Calculated properties

Within r2SCAN, D03 FeCo$_3$ is found to have a constant-volume heat capacity (Cv, 50 K) of 12.4 J/(mol K), a constant-volume heat capacity (Cv, 100 K) of 49.2 J/(mol K), a constant-volume heat capacity (Cv, 200 K) of 82.0 J/(mol K), a constant-volume heat capacity (Cv, 298 K) of 91.2 J/(mol K), a constant-volume heat capacity (Cv, 600 K) of 97.6 J/(mol K) and a constant-volume heat capacity (Cv, 1000 K) of 98.8 J/(mol K). Within r2SCAN, harmonic, LaIrO$_3$ (space group Pnma, #62) is found to have a band-edge frequency ratio f$_{upper}$/f$_{lower}$ of the first phononic bandgap calculated with r2SCAN (1 if no gap exists) of 1.07, a zero-point energy (r2SCAN) of 57.5 meV atom⁻¹ and a DFT (r2SCAN) vibrational entropy at T = 298 K of 114.5 J/(mol K). Pt$_2$NiAl$_3$ (space group P$\bar{4}$m2, #115) (16 GPa) was studied in PBEsol+DMFT, where its electronic specific heat coefficient equals 7.632 mJ/(mol K²). Within r2SCAN, FeIr2 (space group C2/m) is found to have an energy above the ground-state hull of 65 meV atom⁻¹, an E$_{coh}$ per atom of 6.38 eV atom⁻¹, a density of states at the Fermi level of 0.79 per eV per atom, a bare electronic specific heat coefficient γ of 5.58 mJ/(mol K²), a mass density of 17.95 g/cm3 and a formation energy with SOC of -0.082 eV atom⁻¹. TiAgZnGa (space group P4mm) was studied in PBEsol+DMFT, where its electronic specific heat coefficient equals 4.704 mJ/(mol K²). Within PBEsol+DMFT, La$_2$NiSb (space group Amm2, #38) is found to have an electronic specific heat coefficient of 12.560 mJ/(mol K²). Within PBEsol+DMFT, TaNbC$_2$ (space group P$\bar{6}$m2, #187) (20 GPa) is found to have an electronic specific heat coefficient of 3.308 mJ/(mol K²). TaNb (space group P4/mmm, #123) was studied in PBEsol+DMFT, where its electronic specific heat coefficient equals 6.976 mJ/(mol K²). In experiments on Nb0.5Ta0.5 (alloy, Im-3m), the Sommerfeld coefficient is 6.53 mJ/(mol K²). Tl$_2$Cu$_3$AcF$_{12}$ (space group R$\bar{3}$m, #166) was studied in r2SCAN, where its energy above the ground-state hull equals 32 meV atom⁻¹, its E$_{coh}$ per atom equals 4.13 eV atom⁻¹, its density of states at the Fermi level equals 0.04 per eV per atom, its bare electronic specific heat coefficient γ equals 1.8 mJ/(mol K²), its mass density equals 6.52 g/cm3 and its formation energy with SOC equals -2.441 eV atom⁻¹. Within PBEsol+DMFT, TiBi (space group Pm$\bar{3}$m, #221) is found to have an electronic specific heat coefficient of 10.262 mJ/(mol K²). Zr$_3$O$_3$N$_2$ (space group P$\bar{1}$, #2) was studied in r2SCAN, harmonic, at constant volume, where its constant-volume heat capacity at 298 K (r2SCAN, harmonic approximation) equals 150.4 J/(mol K). Ir$_2$Co$_7$Ni (space group P3m1, #156) was studied in PBEsol+DMFT, where its electronic specific heat coefficient equals 142.7 mJ/(mol K²). TiBr$_2$Cl (space group Amm2, #38) (+1% (100) biaxial strain) was studied in PBEsol+DMFT, where its electronic specific heat coefficient equals 16.296 mJ/(mol K²). Within r2SCAN, Dy$_2$Ti$_2$O$_7$ (space group Fd$\bar{3}$m, #227) is found to have a lattice vibrational entropy at 50 K of 30 J/(mol K), a lattice vibrational entropy at 100 K of 75 J/(mol K), a lattice vibrational entropy at 200 K of 165 J/(mol K), a lattice vibrational entropy at 298 K of 243 J/(mol K), a lattice vibrational entropy at 600 K of 409 J/(mol K) and a lattice vibrational entropy at 1000 K of 543 J/(mol K). CoGa (space group R-3m) was studied in PET-OMAD-S (machine-learned potential), where its mean coefficient of linear thermal expansion at T = 300 K equals 12.54 10⁻⁶/K, its Grüneisen parameter at 300 K equals 2.033, its molar heat capacity at constant pressure and 300 K equals 47.42 J/(mol K) and its standard entropy at 298.15 K equals 58.96 J/(mol K). Within PBEsol+DMFT, Mo$_5$V$_3$ (space group Cmmm, #65) is found to have an electronic specific heat coefficient of 13.208 mJ/(mol K²).